First-principles data

Ba3Ag2 (space group I4/mmm) was studied in r2SCAN+rVV10, where its E_above_hull equals 16 meV atom⁻¹, its cohesive energy per atom equals 2.78 eV atom⁻¹, its DOS(E_F) equals 0.96 per eV per atom, its Sommerfeld constant without mass enhancement equals 11.25 mJ/(mol K²) and its crystal density equals 5.40 g/cc.

When CuAl2 (I4/mcm) is measured, the density is 4.42 g/cm³ (khatyrkite, calculated from X-ray cell, natural crystal with minor Zn). Within DFT-r2SCAN, θ-CuAl2 (space group I4/mcm) is found to have an E_above_hull of 52 meV atom⁻¹, a cohesive energy per atom of 3.85 eV atom⁻¹, a DOS(E_F) of 0.32 per eV per atom, a Sommerfeld constant without mass enhancement of 2.28 mJ/(mol K²) and a crystal density of 4.52 g/cc.

Within DFT-r2SCAN, Bi2NiO6 (space group P42/mnm) is found to have an E_above_hull of 56 meV atom⁻¹, a cohesive energy per atom of 3.89 eV atom⁻¹, a DOS(E_F) of 0.13 per eV per atom, a Sommerfeld constant without mass enhancement of 2.88 mJ/(mol K²), a crystal density of 8.42 g/cc and a ΔH_f (incl. SOC) of -0.871 eV atom⁻¹.

Zr4FeRh (space group I422) was studied in DFT-r2SCAN, where its E_above_hull equals 62 meV atom⁻¹, its cohesive energy per atom equals 5.76 eV atom⁻¹, its DOS(E_F) equals 0.98 per eV per atom, its Sommerfeld constant without mass enhancement equals 13.80 mJ/(mol K²) and its crystal density equals 7.42 g/cc.

La4BiAs2Se (space group P2/m) was studied in r2SCAN+rVV10, where its E_above_hull equals 31 meV atom⁻¹, its cohesive energy per atom equals 5.36 eV atom⁻¹, its DOS(E_F) equals 0.30 per eV per atom, its Sommerfeld constant without mass enhancement equals 5.60 mJ/(mol K²), its crystal density equals 6.69 g/cc and its ΔH_f (incl. SOC) equals -1.823 eV atom⁻¹.

Ag2ZnGa (space group P4/mmm) was studied in DFT-r2SCAN, where its E_above_hull equals 74 meV atom⁻¹, its cohesive energy per atom equals 2.47 eV atom⁻¹, its DOS(E_F) equals 0.23 per eV per atom, its Sommerfeld constant without mass enhancement equals 2.16 mJ/(mol K²) and its crystal density equals 8.99 g/cc.

Within DFT-r2SCAN, NdPdSb (space group P6_3/mmc) (remark: 4f levels left out) is found to have an E_above_hull of 37 meV atom⁻¹, a DOS(E_F) of 0.33 per eV per atom, a Sommerfeld constant without mass enhancement of 2.31 mJ/(mol K²), a crystal density of 8.44 g/cc and a ΔH_f (incl. SOC) of -1.185 eV atom⁻¹.

Within DFT-r2SCAN, EuNiAl4Si2 (space group P4/mmm) is found to have an E_above_hull of 0.0 meV atom⁻¹, a cohesive energy per atom of 4.29 eV atom⁻¹, a DOS(E_F) of 0.25 per eV per atom, a Sommerfeld constant without mass enhancement of 4.72 mJ/(mol K²) and a crystal density of 4.53 g/cc.

CaMnAs2 (space group P4/nmm) was studied in DFT-r2SCAN, where its E_above_hull equals 25 meV atom⁻¹, its cohesive energy per atom equals 3.64 eV atom⁻¹, its DOS(E_F) equals 0.16 per eV per atom, its Sommerfeld constant without mass enhancement equals 1.56 mJ/(mol K²) and its crystal density equals 4.83 g/cc.

Within DFT-r2SCAN, NiRu2Ir3 (space group C2/m) is found to have an E_above_hull of 52 meV atom⁻¹, a cohesive energy per atom of 6.43 eV atom⁻¹, a DOS(E_F) of 0.87 per eV per atom, a Sommerfeld constant without mass enhancement of 12.30 mJ/(mol K²), a crystal density of 17.24 g/cc and a ΔH_f (incl. SOC) of 0.001 eV atom⁻¹.

TaPt2 (space group I4/mmm) was studied in DFT-r2SCAN, where its E_above_hull equals 0.0 meV atom⁻¹, its cohesive energy per atom equals 7.25 eV atom⁻¹, its DOS(E_F) equals 0.38 per eV per atom, its Sommerfeld constant without mass enhancement equals 2.67 mJ/(mol K²), its crystal density equals 19.57 g/cc and its ΔH_f (incl. SOC) equals -0.793 eV atom⁻¹.

Within DFT-r2SCAN, Mg14AlSn (space group Amm2) is found to have an E_above_hull of 49 meV atom⁻¹, a cohesive energy per atom of 1.93 eV atom⁻¹, a DOS(E_F) of 0.39 per eV per atom, a Sommerfeld constant without mass enhancement of 14.6 mJ/(mol K²), a crystal density of 2.28 g/cc and a ΔH_f (incl. SOC) of -0.003 eV atom⁻¹.

Ca4YSe5 (space group I4/mmm) was studied in r2SCAN+rVV10, where its E_above_hull equals 9 meV atom⁻¹, its cohesive energy per atom equals 4.94 eV atom⁻¹, its DOS(E_F) equals 0.16 per eV per atom, its Sommerfeld constant without mass enhancement equals 3.9 mJ/(mol K²) and its crystal density equals 4.25 g/cc.

Within DFT-r2SCAN, VPt6Zn (space group P4/mmm) is found to have an E_above_hull of 0.0 meV atom⁻¹, a cohesive energy per atom of 5.52 eV atom⁻¹, a DOS(E_F) of 0.79 per eV per atom, a Sommerfeld constant without mass enhancement of 14.88 mJ/(mol K²), a crystal density of 18.14 g/cc and a ΔH_f (incl. SOC) of -0.475 eV atom⁻¹.

Ca4IrAg (space group C2/c) was studied in DFT-r2SCAN, where its E_above_hull equals 1 meV atom⁻¹, its cohesive energy per atom equals 3.37 eV atom⁻¹, its DOS(E_F) equals 0.53 per eV per atom, its Sommerfeld constant without mass enhancement equals 7.44 mJ/(mol K²), its crystal density equals 4.40 g/cc and its ΔH_f (incl. SOC) equals -0.306 eV atom⁻¹.

Within DFT-r2SCAN, ScZr2N3 (space group P-3m1) is found to have an E_above_hull of 12 meV atom⁻¹, a cohesive energy per atom of 7.00 eV atom⁻¹, a DOS(E_F) of 0.26 per eV per atom, a Sommerfeld constant without mass enhancement of 3.66 mJ/(mol K²) and a crystal density of 6.30 g/cc.

Within DFT-r2SCAN, Ca2Au6Sn (space group P-3m1) is found to have an E_above_hull of 6 meV atom⁻¹, a cohesive energy per atom of 3.68 eV atom⁻¹, a DOS(E_F) of 0.30 per eV per atom, a Sommerfeld constant without mass enhancement of 6.48 mJ/(mol K²), a crystal density of 11.78 g/cc and a ΔH_f (incl. SOC) of -0.568 eV atom⁻¹.

NaRh2(P2O7)2 (space group P-1) was studied in DFT-r2SCAN, where its E_above_hull equals 0.0 meV atom⁻¹, its cohesive energy per atom equals 5.07 eV atom⁻¹, its DOS(E_F) equals 0.28 per eV per atom, its Sommerfeld constant without mass enhancement equals 13.9 mJ/(mol K²) and its crystal density equals 3.85 g/cc.

HfTi5Fe4 (space group P4/mmm) was studied in DFT-r2SCAN, where its E_above_hull equals 50 meV atom⁻¹, its cohesive energy per atom equals 4.98 eV atom⁻¹, its DOS(E_F) equals 0.53 per eV per atom, its Sommerfeld constant without mass enhancement equals 12.6 mJ/(mol K²), its crystal density equals 7.61 g/cc and its ΔH_f (incl. SOC) equals -0.139 eV atom⁻¹.

Sr2MnPt3Sn4 (space group P-4m2) was studied in DFT-r2SCAN, where its E_above_hull equals 53 meV atom⁻¹, its cohesive energy per atom equals 4.43 eV atom⁻¹, its DOS(E_F) equals 0.41 per eV per atom, its Sommerfeld constant without mass enhancement equals 9.7 mJ/(mol K²), its crystal density equals 9.16 g/cc and its ΔH_f (incl. SOC) equals -0.726 eV atom⁻¹.

Within DFT-r2SCAN, BaRh2Zn (space group R3m) is found to have an E_above_hull of 33 meV atom⁻¹, a cohesive energy per atom of 3.92 eV atom⁻¹, a DOS(E_F) of 0.85 per eV per atom, a Sommerfeld constant without mass enhancement of 8.00 mJ/(mol K²) and a crystal density of 7.29 g/cc.

CaCo4Ga8 (space group I4/mmm) was studied in DFT-r2SCAN, where its E_above_hull equals 49 meV atom⁻¹, its cohesive energy per atom equals 3.60 eV atom⁻¹, its DOS(E_F) equals 0.37 per eV per atom, its Sommerfeld constant without mass enhancement equals 11.3 mJ/(mol K²) and its crystal density equals 7.42 g/cc.

LaIr2Ge2 (space group P4/nmm) was studied in DFT-r2SCAN, where its E_above_hull equals 0.0 meV atom⁻¹, its cohesive energy per atom equals 6.06 eV atom⁻¹, its DOS(E_F) equals 0.52 per eV per atom, its Sommerfeld constant without mass enhancement equals 6.15 mJ/(mol K²), its crystal density equals 11.87 g/cc and its ΔH_f (incl. SOC) equals -0.859 eV atom⁻¹.

YZrRh (space group Pnma) was studied in DFT-r2SCAN, where its E_above_hull equals 0.0 meV atom⁻¹, its cohesive energy per atom equals 5.75 eV atom⁻¹, its DOS(E_F) equals 0.89 per eV per atom, its Sommerfeld constant without mass enhancement equals 6.27 mJ/(mol K²) and its crystal density equals 7.00 g/cc.

Ag2In8Sn3 (space group C2/m) was studied in DFT-r2SCAN, where its E_above_hull equals 92 meV atom⁻¹, its cohesive energy per atom equals 2.61 eV atom⁻¹, its DOS(E_F) equals 0.37 per eV per atom, its Sommerfeld constant without mass enhancement equals 11.3 mJ/(mol K²), its crystal density equals 7.13 g/cc and its ΔH_f (incl. SOC) equals 0.061 eV atom⁻¹.

MoPt4Cu (space group C2/m) was studied in DFT-r2SCAN, where its E_above_hull equals 65 meV atom⁻¹, its cohesive energy per atom equals 5.60 eV atom⁻¹, its DOS(E_F) equals 0.67 per eV per atom, its Sommerfeld constant without mass enhancement equals 9.42 mJ/(mol K²), its crystal density equals 17.67 g/cc and its ΔH_f (incl. SOC) equals -0.207 eV atom⁻¹.

CaAg2Ga5 (space group Immm) was studied in DFT-r2SCAN, where its E_above_hull equals 90 meV atom⁻¹, its cohesive energy per atom equals 2.93 eV atom⁻¹, its DOS(E_F) equals 0.25 per eV per atom, its Sommerfeld constant without mass enhancement equals 4.72 mJ/(mol K²) and its crystal density equals 6.47 g/cc.

Within DFT-r2SCAN, Ta4CrFe3 (space group P4/mmm) is found to have an E_above_hull of 51 meV atom⁻¹, a cohesive energy per atom of 6.19 eV atom⁻¹, a DOS(E_F) of 0.58 per eV per atom, a Sommerfeld constant without mass enhancement of 10.96 mJ/(mol K²), a crystal density of 13.58 g/cc and a ΔH_f (incl. SOC) of -0.036 eV atom⁻¹.

Within DFT-r2SCAN, TlMnSe2 (space group R-3m) is found to have an E_above_hull of 11 meV atom⁻¹, a cohesive energy per atom of 3.26 eV atom⁻¹, a DOS(E_F) of 0.32 per eV per atom, a Sommerfeld constant without mass enhancement of 3.00 mJ/(mol K²), a crystal density of 7.25 g/cc and a ΔH_f (incl. SOC) of -0.641 eV atom⁻¹.

Within DFT-r2SCAN, Ba5Nb5O14 (space group P2/m) is found to have an E_above_hull of 69 meV atom⁻¹, a cohesive energy per atom of 6.39 eV atom⁻¹, a DOS(E_F) of 0.26 per eV per atom, a Sommerfeld constant without mass enhancement of 14.9 mJ/(mol K²) and a crystal density of 6.63 g/cc.

DyCo3B2 (space group P6/mmm) was studied in DFT-r2SCAN, where its E_above_hull equals 20 meV atom⁻¹, its DOS(E_F) equals 0.32 per eV per atom, its Sommerfeld constant without mass enhancement equals 4.56 mJ/(mol K²), its crystal density equals 9.34 g/cc and its total magnetic moment without the 4f contribution equals 0.00 μB per formula unit.

Within DFT-r2SCAN, Y3Cu4In7 (space group C2/m) is found to have an E_above_hull of 68 meV atom⁻¹, a cohesive energy per atom of 3.56 eV atom⁻¹, a DOS(E_F) of 0.31 per eV per atom, a Sommerfeld constant without mass enhancement of 10.1 mJ/(mol K²) and a crystal density of 7.47 g/cc.